Computed values

Q: What does an optimally tuned hybrid with spin-orbit coupling give for KGeIO6 (P312)?
A: The theoretical bandgap is 6.20 eV.

Q: What does r2SCAN+rVV10 give for Sn2Se3S (Pmn21)?
A: The minimum tin–sulfur bond distance d_min is 2.60 Å and the minimum tin–selenium bond distance d_min is 2.69 Å.

Q: What does r2SCAN give for Ba2Zn3Ge (Fmmm)?
A: The N(EF) is 0.37 per eV per atom.

Q: What does HSE06 + SOC give for a CdS/MgS0.1875Se0.8125 heterostructure, pseudomorphic on InP(110)?
A: The CBO (MgS0.1875Se0.8125 relative to CdS) is 1.180 eV, the VBO (CdS relative to MgS0.1875Se0.8125) is 0.335 eV, the theoretical band gap of CdS is 2.087 eV and the theoretical band gap of MgS0.1875Se0.8125 is 3.602 eV.

Q: What does r2SCAN give for anticotunnite lithium sulfide?
A: The K/G is 1.84, the longitudinal wave velocity is 6.37 km s⁻¹, the transverse sound velocity is 3.57 km s⁻¹, the average speed of sound is 3.98 km s⁻¹, the Debye temperature θD is 487 K and the minimum lattice thermal conductivity is 1.3 W/mK.

Q: What does r2SCAN give for V6PtSb (Pm-3)?
A: The average QTAIM charge of V is 0.61 e, the average QTAIM charge of Pt is -2.26 e and the average QTAIM charge of Sb is -1.42 e.

Q: What does r2SCAN give for Y2Ir5ZnB2 (P4/mbm)?
A: The density of states at the Fermi energy including spin-orbit interaction is 0.38 per eV per atom and the atomisation energy per atom including spin-orbit effects is 6.10 eV/atom.

Task: estimate the r2SCAN+rVV10 result for amorphous Hf52Si32Sr16 oxide (remark: a learned potential made the glass).
Answer: dens. 6.149 g/cm3, modulus of elasticity 90.581 GPa, average cation coordination number 5.502, mean bond distance 2.084 Å and energy of formation -3.434 eV/atom